Computed values

BeCd2Se3 (#156) was studied in PBEsol, where its volume of the conventional unit cell equals 290.3 Å³ and its number of formula units Z equals 2.
Within HSE06, Mn5Mo2 (#139) (remark: doubtful) is found to have a unit-cell volume of 236.4 Å³ and a number of atoms in the cell of 14.
BaCaMg2 (#123) was studied in MS0, where its volume of the conventional unit cell (4 atoms) equals 145.0 Å³ and its volume per atom equals 36.24 Å³.
Within N12, Fe2Al3 (#139) is found to have a unit cell volume of 118.5 Å³ and a number of formula units Z of 2.
Sc2TiSiC (#123) was studied in PBEsol, where its volume of the conventional unit cell equals 78.36 Å³ and its number of formula units Z equals 1.
Hg3Zn2S3Se2 (#8) was studied in PET-OMat-S (machine-learned potential), where its volume of the conventional unit cell (20 atoms) equals 508.1 Å³.
MgPd2Au2 (#12) was studied in r2SCAN, where its volume of the unit cell (Z = 4) equals 324.4 Å³.
Ta2VSiC4 (#156) was studied in OFR2, where its unit cell volume equals 100.3 Å³, its number of formula units Z equals 1 and its volume per atom equals 12.54 Å³.
Ca6Cu2AuBi3 (Immm) was studied in vdW-DF3-opt2, where its unit cell volume equals 626.2 Å³ and its number of atoms in the cell equals 24.
KI (Fm-3m) was studied in MS2, where its unit-cell volume (8 atoms) equals 356.0 Å³.
Within r2SCAN, Mn3CN (#107) is found to have a cell volume (10 atoms) of 102.8 Å³.
Pd8Ni3Pt (#1) was studied in SevenNet-l3i5 (machine-learned potential), where its unit cell volume (Z = 1) equals 173.9 Å³.